| crystal | space group | functional | result |
|---|---|---|---|
| NiAl2B2 | P4/mbm | DFT-r2SCAN | volume of the conventional unit cell 96.37 Å³; number of formula units Z 2 |
| Y₂HfO₅ | Cmcm | DFT-r2SCAN | volume of the conventional unit cell (Z = 4) 495.8 Å³ |
| Ca₂Al₂O₅ | Ima2 | DFT-HSE06 | volume of the conventional unit cell (36 atoms) 406.1 Å³ |
| Hf₂Nb₃CN₄ | Immm | DFT-PBEsol | volume of the conventional unit cell 220.0 Å³; number of atoms in the cell 20; volume per atom 11.00 Å³ |
| CdHg2Mg2Te5 | R3m | DFT-r2SCAN | volume of the conventional unit cell (hexagonal axes) 1043 Å³; number of atoms in the cell 30 |
| Mn₃Fe₉Co₄ | Pmmm | DFT-PBE | volume of the conventional unit cell (16 atoms) 182.4 Å³ |
| Na2TaSBr5 | I4mm | DFT-r2SCAN | volume of the conventional unit cell 571.7 Å³; number of formula units Z 2 |
| Ta₃NbC₂N₂ | Pmm2 | DFT-PBEsol | volume of the conventional unit cell 87.62 Å³; number of formula units Z 1; volume per atom 10.95 Å³ |
| La₂NiGa₂ | C2/m | DFT-r2SCAN | volume of the conventional unit cell 480.0 Å³; number of formula units Z 4 |
| LiNi₁₆IrO₁₈ | P312 | r2SCAN+U | volume of the conventional unit cell 331.6 Å³; number of atoms in the cell 36; volume per atom 9.210 Å³ |
| CuRuF₅ | Imm2 | DFT-r2SCAN | volume of the conventional unit cell (Z = 2) 192.5 Å³; volume per atom 13.75 Å³ |
| NaSbSe2 | R-3m | DFT-r2SCAN | volume of the conventional unit cell (hexagonal axes) 310.1 Å³; number of formula units Z 3 |
| Ba2CdO3 | Immm | DFT-r2SCAN | volume of the conventional unit cell (12 atoms) 226.1 Å³; volume per atom 18.84 Å³ |
| CoPd₅GeSi₂ | Amm2 | MACE-MPA-0 (machine-learned potential) | volume of the conventional unit cell 255.8 Å³; number of formula units Z 2 |
| Co₃B | Pnma | MACE-MPA-0 (machine-learned potential) | volume of the conventional unit cell (16 atoms) 149.1 Å³ |
| La₁₅Mg₄Al | P4/mmm | DFT-r2SCAN | volume of the conventional unit cell (20 atoms) 667.6 Å³; volume per atom 33.38 Å³ |
| HfNi₄AsP | Cmmm | PET-OMat-S (machine-learned potential) | volume of the conventional unit cell (28 atoms) 356.3 Å³; volume per atom 12.72 Å³ |
| Cs₂PtC₂ | P3̄m1 | PET-OMat-S (machine-learned potential) | volume of the conventional unit cell (5 atoms) 150.3 Å³ |
| YInV₂O₈ | I4̄ | PBE+U | volume of the conventional unit cell 285.2 Å³; number of atoms in the cell 24; volume per atom 11.88 Å³ |
| In3BP4 | Pm | PET-OMat-S (machine-learned potential) | volume of the conventional unit cell 177.1 Å³; number of atoms in the cell 8; volume per atom 22.14 Å³ |
| Sr₂Pt(OH)₂S₂ | C2/m | DFT-HSE06 | volume of the conventional unit cell 325.4 Å³; number of atoms in the cell 18 |
| Co₂NbSi₂ | I4/mmm | HISS+SOC | volume of the conventional unit cell (10 atoms) 121.9 Å³ |
| Ca₂MgSi₂O₇ | P4̄2₁m | rigid-ion Morse (force field) | volume of the conventional unit cell (24 atoms) 317.9 Å³ |
| PtTe | Fm-3m | PET-OMat-S (machine-learned potential) | volume of the conventional unit cell (8 atoms) 173.8 Å³ |